B19 PtMo; PET-OMAD-S (machine-learned potential); unit cell volume 59.43 Å³; number of atoms in the cell 4
Zn$_2$Cd$_3$MgS$_6$ (P3m1, No. 156); DFT-PBEsol; cell volume (Z = 1) 270.3 Å³